Calculated properties

NbNi2Ru intermetallic (P4/mmm, #123) / DFT (r2SCAN) / log moment slope with log volume 4.36
Sc3MgCo8 (R3m) / DFT (r2SCAN) / log moment slope with log volume 0.99 / hydrostatic bulk modulus 131 GPa